First-principles data

At the DD-RSH-CAM level, a vacant H site (VH) in C8H13CdCl2N5O4 (No. 2) shows a transition level above valence band (+1/-1) of 3.18 eV and a transition level below conduction band (+1/-1) of 3.11 eV.